[r2SCAN0] Pr7LaCs24O24 [#8]: cell volume V = 3179 Å³, number of atoms in the cell = 112, volume per atom = 28.38 Å³
[LDA] stannite HgCu2SiTe4 [#121]: cell volume V = 437.0 Å³, number of atoms in the cell = 16, volume per atom = 27.31 Å³
[r2SCAN] ErPr3O6 [#148]: cell volume V (hexagonal axes) = 1011 Å³, number of atoms in the cell = 60, volume per atom = 16.85 Å³
[PET-OMat-S (machine-learned potential)] RuTa2 [#12]: cell volume V (12 atoms) = 202.0 Å³
[r2SCAN+rVV10] WNbSe2Te2 [#187]: cell volume V = 142.9 Å³, number of atoms in the cell = 6, volume per atom = 23.81 Å³
[r2SCAN+D3(BJ)] ordered Al2S2Te0.5Se0.5 [#8]: cell volume V = 449.3 Å³, number of atoms in the cell = 20
[MACE-MPA-0 (machine-learned potential)] CdBa2O3 [#71]: cell volume V (12 atoms) = 236.4 Å³
[SevenNet-0 (machine-learned potential)] NiMn [P-6m2] (remark: not the ground state): cell volume V = 22.09 Å³, number of atoms in the cell = 2
[MACE-MPA-0 (machine-learned potential)] Ti3ScO4 [#65]: cell volume V (16 atoms) = 165.2 Å³, volume per atom = 10.33 Å³
[r2SCAN] SrAgO2 [C2/m]: cell volume V (8 atoms) = 124.0 Å³, volume per atom = 15.50 Å³
[r2SCAN] FeNiLiO4 [#10]: cell volume V (7 atoms) = 68.88 Å³
[PBEsol] NiPd2Ta [#139]: cell volume V = 111.9 Å³, number of atoms in the cell = 8
[r2SCAN+rVV10] C12H22B12Cl12N4 [#2]: cell volume V (Z = 1) = 778.7 Å³
[HSE06] In3GaP4 [P3m1]: cell volume V = 194.9 Å³, number of atoms in the cell = 8, volume per atom = 24.36 Å³
[PBE+D3(BJ)] Cd2AsI [#156]: cell volume V = 132.7 Å³, number of atoms in the cell = 4
[r2SCAN+rVV10] Ga4CdAs4Se [#160]: cell volume V (hexagonal axes, 30 atoms) = 705.3 Å³, volume per atom = 23.51 Å³
[PET-MAD-S 1.6 (machine-learned potential)] ordered NaMgP0.5Sb0.5 [#99]: cell volume V (6 atoms) = 145.1 Å³
[EAM (force field)] FeCo [#187]: cell volume V (2 atoms) = 22.52 Å³
[HSE06] ZnNiCo2Lu4 [#166]: cell volume V (hexagonal axes, Z = 3) = 439.7 Å³, volume per atom = 18.32 Å³
[r2SCAN+rVV10] C35H30BrFN4O4 [#1]: cell volume V (Z = 1) = 759.0 Å³, volume per atom = 10.12 Å³
[LDA] Pt8Ge3Si5 [#6]: cell volume V = 241.9 Å³, number of formula units Z = 1
[r2SCAN] AuMg2Ca [#63]: cell volume V = 382.2 Å³, number of atoms in the cell = 16, volume per atom = 23.89 Å³
[PBEsol] HfBa2Se4 [#11]: cell volume V = 447.8 Å³, number of atoms in the cell = 14
[PET-OMAD-S+D3(BJ) (machine-learned potential)] GaAlIn2P2As2 [#42]: cell volume V = 746.3 Å³, number of formula units Z = 4, volume per atom = 23.32 Å³